Simulation summary

Nb2Mo3S8Cl2 in R3m
functional: HSE06+D3
conventional cell volume (hexagonal axes): 772.7 Å³
number of formula units Z: 3

Bi₂LaLi₃ in P-3m1, #164
functional: r2SCAN meta-GGA
conventional cell volume: 147.5 Å³
number of formula units Z: 1

ZnTeI in C2/m
functional: r2SCAN+rVV10
conventional cell volume: 397.6 Å³
number of atoms in the cell: 12
volume per atom: 33.13 Å³

ZnMoO4 in P2/c
functional: r2SCAN meta-GGA
unit cell volume: 131.2 Å³
number of atoms in the cell: 12

Sn₂CdMgSb₄ in I-4, #82
functional: B3PW91
volume of the conventional unit cell (16 atoms): 560.1 Å³
volume per atom: 35.01 Å³

PtHgSe₃ in R-3, #148
functional: r2SCAN+rVV10
volume of the unit cell (hexagonal axes): 689.7 Å³
number of atoms in the cell: 30

Nb₄Cu₃NaO₁₂ in Im-3, #204
functional: r2SCAN meta-GGA
unit cell volume: 438.8 Å³
number of atoms in the cell: 40

Mo₃Re₂V₂ in C2/m, #12
functional: SCAN+rVV10
cell volume (Z = 2): 202.6 Å³
volume per atom: 14.47 Å³

Mo₃Nb₅ in Cmmm, #65
functional: r2SCAN meta-GGA
unit cell volume: 271.5 Å³
number of formula units Z: 2

TaMg₂O₃ in P-3m1, #164
functional: r2SCAN-L
cell volume V (Z = 1): 58.49 Å³

SrPb2SnO in P4/mmm
functional: LAK
volume of the conventional unit cell (Z = 1): 136.4 Å³
volume per atom: 27.29 Å³

VTl₃Se₄ in I-43m, #217
functional: r2SCAN meta-GGA
volume of the unit cell: 479.0 Å³
number of atoms in the cell: 16
volume per atom: 29.94 Å³

TiSeHI in R3m
functional: DFT-LDA
cell volume V (hexagonal axes, 12 atoms): 207.2 Å³

Cu₅Mn in Cmmm, #65
functional: r2SCAN meta-GGA
volume of the unit cell (Z = 2): 144.3 Å³

CrNaK₄O₄ in Pmmn, #59
functional: PBE+U
unit cell volume: 396.2 Å³
number of formula units Z: 2
volume per atom: 19.81 Å³

Hg₅Te₄Se in R3m, #160
functional: HSE06+D3
conventional cell volume (hexagonal axes, 30 atoms): 971.7 Å³

LiNbO2 in P63/mmc
functional: PET-MAD-S 1.6+D3(BJ) (machine-learned potential)
volume of the unit cell: 74.98 Å³
number of formula units Z: 2

C₄H₁₀N₂S₄ in P2₁/c, #14
functional: HSE06+D3(BJ)
unit cell volume (40 atoms): 488.8 Å³

C₁₈H₁₂N₂S₂ in P-1, #2
functional: r2SCAN+D3(BJ)-ATM
unit cell volume (34 atoms): 357.1 Å³
volume per atom: 10.50 Å³

GaCdAgSe₃ in Cm, #8
functional: HSE06 hybrid DFT
volume of the unit cell: 317.8 Å³
number of atoms in the cell: 12
volume per atom: 26.49 Å³

SnRbCsBr₆ in F-43m, #216
functional: DFT (PBEsol)
cell volume V: 1231 Å³
number of formula units Z: 4

Be₂MgSe₂S in Cc, #9
functional: r2SCAN meta-GGA
unit cell volume (24 atoms): 453.5 Å³

VRh2Zn in Fm-3m
functional: DFT (PBE)
unit cell volume (16 atoms): 219.5 Å³

Al₄Cu₄La₃ in I-43m, #217
functional: SevenNet-l3i5 (machine-learned potential)
unit-cell volume: 453.6 Å³
number of formula units Z: 2

Ni₂Pt₅Fe₃ in P2/m, #10
functional: r2SCAN meta-GGA
unit cell volume: 136.0 Å³
number of atoms in the cell: 10
volume per atom: 13.60 Å³

W₃N₂ in R-3m, #166
functional: MACE-MPA-0 (machine-learned potential)
remark: doubtful: it relaxed to a cell whose proportions differ from the given one's by over 8%
unit cell volume (hexagonal axes, 15 atoms): 170.0 Å³

dioptase (CuSiO₃·H₂O)
functional: revPBE
conventional cell volume (hexagonal axes, Z = 18): 1525 Å³
volume per atom: 10.59 Å³

wurtzite InSb
functional: PET-OMAD-S+D3(BJ) (machine-learned potential)
unit cell volume: 133.4 Å³
number of formula units Z: 2
volume per atom: 33.34 Å³

Ga₂Ni₆Ho₃ in Im-3m, #229
functional: r2SCAN meta-GGA
unit cell volume (Z = 4): 679.8 Å³

CuPb₂O₃ in Immm, #71
functional: DFT (PBEsol)
conventional cell volume (Z = 2): 177.4 Å³
volume per atom: 14.78 Å³

Ni₆Mn₁₁Pr₅ in Cmmm, #65
functional: DFT (PBE)
cell volume: 781.9 Å³
number of atoms in the cell: 44

NiMgN in P4/mmm, #123
functional: vdW-DF2
unit-cell volume: 37.18 Å³
number of atoms in the cell: 3